Calculated properties

Sc₂NiRh₅B₂ [P4/mbm] was studied in r2SCAN, where its unsigned quadrupole coupling constant (QCC) of Ni equals 32.0 MHz, its position of the highest-frequency peak in the nickel NQR spectrum equals 16.0 MHz, its principal component of the electric field gradient at the boron site equals 0.30 ×10²¹ V/m², its quadrupole asymmetry parameter for boron equals 0.46, its unsigned quadrupole coupling constant (QCC) of B equals 0.298 MHz and its position of the highest-frequency peak in the boron NQR spectrum equals 0.154 MHz.
Within r2SCAN, CaZr2Zn3 [P4/mmm] is found to have an unsigned quadrupole coupling constant (QCC) of Zr of 20.2 MHz and a position of the highest-frequency peak in the zirconium NQR spectrum of 6.07 MHz.
Nb₂BP [P6₃/mmc] was studied in r2SCAN, where its unsigned quadrupole coupling constant (QCC) of B equals 0.121 MHz, its position of the highest-frequency peak in the boron NQR spectrum equals 0.060 MHz, its principal component of the electric field gradient at the phosphorus site equals -1.26 ×10²¹ V/m² and its quadrupole asymmetry parameter for phosphorus equals 0.00.
Hf₂VGe₂ [P4/mbm] was studied in r2SCAN, where its unsigned quadrupole coupling constant (QCC) of V equals 0.889 MHz, its position of the highest-frequency peak in the vanadium NQR spectrum equals 0.179 MHz, its principal component of the electric field gradient at the germanium site equals 7.59 ×10²¹ V/m², its quadrupole asymmetry parameter for germanium equals 0.21, its unsigned quadrupole coupling constant (QCC) of Ge equals 36.0 MHz and its position of the highest-frequency peak in the germanium NQR spectrum equals 5.97 MHz.
CaSO₄·2H₂O [C2/c] was studied in r2SCAN+rVV10, where its unsigned quadrupole coupling constant (QCC) of S equals 0.319 MHz and its position of the highest-frequency peak in the sulfur NQR spectrum equals 0.184 MHz.
Rb₂ZrSe₃ [Cmcm] was studied in r2SCAN+rVV10, where its unsigned quadrupole coupling constant (QCC) of Zr equals 13.9 MHz and its position of the highest-frequency peak in the zirconium NQR spectrum equals 3.74 MHz.
C₁₄H₁₀CuN₂O₈ [P1̄] was studied in r2SCAN+rVV10, where its unsigned quadrupole coupling constant (QCC) of Cu equals 35.8 MHz and its position of the highest-frequency peak in the copper NQR spectrum equals 18.4 MHz.
C10H14CoN8O2 [C2/m] was studied in r2SCAN+rVV10, where its unsigned quadrupole coupling constant (QCC) of O equals 7.38 MHz and its position of the highest-frequency peak in the oxygen NQR spectrum equals 2.08 MHz.
Within r2SCAN, Pd₄Pt₅Ga₄ [I4/m] is found to have an unsigned quadrupole coupling constant (QCC) of Ga of 15.3 MHz and a position of the highest-frequency peak in the gallium NQR spectrum of 7.79 MHz.
Within r2SCAN+U, Ba4CuRe2O12 [C2/m] is found to have an unsigned quadrupole coupling constant (QCC) of Re of 636 MHz and a position of the highest-frequency peak in the rhenium NQR spectrum of 188 MHz.
Within r2SCAN, ScNbCo₂Bi₂ [Pmn2₁] is found to have an unsigned quadrupole coupling constant (QCC) of Nb of 9.10 MHz and a position of the highest-frequency peak in the niobium NQR spectrum of 1.49 MHz.
Within r2SCAN, HfZr₂Ir₃ [Immm] is found to have an unsigned quadrupole coupling constant (QCC) of Zr of 11.9 MHz and a position of the highest-frequency peak in the zirconium NQR spectrum of 3.18 MHz.
Within r2SCAN, Mg3Ni2Ga [Fd-3m] is found to have an unsigned quadrupole coupling constant (QCC) of Ni of 9.40 MHz, a position of the highest-frequency peak in the nickel NQR spectrum of 4.70 MHz, a principal component of the electric field gradient at the gallium site of -6.84 ×10²¹ V/m², a quadrupole asymmetry parameter for gallium of 0.00, an unsigned quadrupole coupling constant (QCC) of Ga of 28.3 MHz and a position of the highest-frequency peak in the gallium NQR spectrum of 14.1 MHz.
RhPdZnAl [P4mm] was studied in r2SCAN, where its unsigned quadrupole coupling constant (QCC) of Al equals 1.09 MHz and its position of the highest-frequency peak in the aluminum NQR spectrum equals 0.327 MHz.
Within r2SCAN, Ba₃Co₄Ga₄ [I4̄2m] is found to have an unsigned quadrupole coupling constant (QCC) of Ga of 41.9 MHz and a position of the highest-frequency peak in the gallium NQR spectrum of 21.0 MHz.
Sr₂MgPt₂ [Immm] was studied in r2SCAN, where its unsigned quadrupole coupling constant (QCC) of Mg equals 13.4 MHz and its position of the highest-frequency peak in the magnesium NQR spectrum equals 3.67 MHz.
Rb₄RhSbBr₁₂ [P4/mmm] was studied in r2SCAN+rVV10, where its unsigned quadrupole coupling constant (QCC) of Sb equals 0.783 MHz and its position of the highest-frequency peak in the antimony NQR spectrum equals 0.235 MHz.
CsSb4F13 [I-4] was studied in r2SCAN, where its unsigned quadrupole coupling constant (QCC) of Sb equals 491 MHz and its position of the highest-frequency peak in the antimony NQR spectrum equals 147 MHz.
La₂MgRhO₆ [P2₁/c] was studied in r2SCAN, where its unsigned quadrupole coupling constant (QCC) of Mg equals 2.09 MHz, its position of the highest-frequency peak in the magnesium NQR spectrum equals 0.569 MHz, its principal component of the electric field gradient at the rhodium site equals -16.8 ×10²¹ V/m² and its quadrupole asymmetry parameter for rhodium equals 0.10.
Within r2SCAN, CaTi2O5 [Pmmn] is found to have an unsigned quadrupole coupling constant (QCC) of Ti of 10.6 MHz and a position of the highest-frequency peak in the titanium NQR spectrum of 2.17 MHz.
Within r2SCAN, Sr2LaPd [P4/nmm] is found to have an unsigned quadrupole coupling constant (QCC) of Pd of 70.1 MHz and a position of the highest-frequency peak in the palladium NQR spectrum of 21.0 MHz.
Within r2SCAN, Zr₃TiIn [Cmcm] is found to have an unsigned quadrupole coupling constant (QCC) of In of 121 MHz and a position of the highest-frequency peak in the indium NQR spectrum of 19.4 MHz.
Within r2SCAN, SrNiRhGa₂ [I4̄m2] is found to have an unsigned quadrupole coupling constant (QCC) of Ni of 4.09 MHz, a position of the highest-frequency peak in the nickel NQR spectrum of 2.04 MHz, a principal component of the electric field gradient at the rhodium site of 0.78 ×10²¹ V/m², a quadrupole asymmetry parameter for rhodium of 0.00, a principal component of the electric field gradient at the gallium site of -2.97 ×10²¹ V/m² and a quadrupole asymmetry parameter for gallium of 0.84.
Ba₂ScHO₃ [P4/nmm] was studied in r2SCAN, where its unsigned quadrupole coupling constant (QCC) of H equals 0.0034 MHz and its position of the highest-frequency peak in the hydrogen NQR spectrum equals 0.0025 MHz.